{"formula": "orthorhombic SiGe₅", "sg": "Imm2, #44", "xc": "WC", "volume of the conventional unit cell (Z = 2) [Å³]": 269.3}